| Formula | Symmetry | Functional | Result |
|---|---|---|---|
| Sr3AlP3 | Pnma | r2SCAN+rVV10 | shear modulus 30.1 GPa; Young's modulus 74.7 GPa; Poisson ratio 0.24; density 3.48 g/cm³; hydrostatic bulk modulus 47.2 GPa; universal anisotropy index 0.21 |
| Ca2Ta2O6F | Fd-3m | DFT (PBEsol) | shear modulus 37 GPa; Young's modulus 104 GPa |
| NaTlS3 | Cm | r2SCAN+rVV10 | shear modulus 11 GPa; Young's modulus 29 GPa |
| VRu2Ir | Ama2 | r2SCAN meta-GGA | shear modulus 157 GPa; Young's modulus 403 GPa; Poisson ratio 0.28; density 13.6 g/cm³; hydrostatic bulk modulus 307 GPa; universal anisotropy index 0.07 |
| Nb2Co3Ga | P6_3/mmc | r2SCAN meta-GGA | shear modulus 81 GPa; Young's modulus 213 GPa |
| Er2CdGe2 | P4/mbm | r2SCAN meta-GGA | shear modulus 54.3 GPa; Young's modulus 134 GPa; Poisson ratio 0.24; density 9.11 g/cm³; hydrostatic bulk modulus 84.4 GPa; universal anisotropy index 0.64 |
| Ni8Ge2B3 | Pmmn | r2SCAN meta-GGA | shear modulus 91.4 GPa; Young's modulus 240 GPa; Poisson ratio 0.32; density 8.40 g/cm³; hydrostatic bulk modulus 216 GPa; universal anisotropy index 0.46 |
| C4H8N10O2 | P-1 | r2SCAN+rVV10 | shear modulus 14.5 GPa; Young's modulus 37.4 GPa; Poisson ratio 0.29; density 1.77 g/cm³; hydrostatic bulk modulus 20.8 GPa; universal anisotropy index 9.1 |
| NiGa2Se4 | P-3m1 | r2SCAN meta-GGA | shear modulus 18 GPa; Young's modulus 44 GPa |
| MnTi4N5 | I4/m | r2SCAN meta-GGA | shear modulus 175 GPa; Young's modulus 432 GPa; Poisson ratio 0.23; density 5.51 g/cm³; hydrostatic bulk modulus 267 GPa; universal anisotropy index 0.04 |
| cobalt(III) phosphate (CoPO4) | Cc | r2SCAN+U+rVV10 | shear modulus 11 GPa; Young's modulus 28 GPa |
| Pd2Ag3Au4 | C2/m | r2SCAN meta-GGA | shear modulus 34.9 GPa; Young's modulus 96.9 GPa; Poisson ratio 0.39; density 14.6 g/cm³; hydrostatic bulk modulus 142 GPa; universal anisotropy index 1.0 |
| L12 Mn3Ge | Pm-3m | r2SCAN meta-GGA | shear modulus 68 GPa; Young's modulus 160 GPa |
| SrMn7O12 | Im-3 | r2SCAN+U | shear modulus 83 GPa; Young's modulus 219 GPa |
| K6Cd3V4S16 | I-43d | r2SCAN meta-GGA | shear modulus 11 GPa; Young's modulus 29 GPa |
| zinc orthotellurate (Zn3TeO6) | C2/c | r2SCAN meta-GGA | shear modulus 55 GPa; Young's modulus 145 GPa |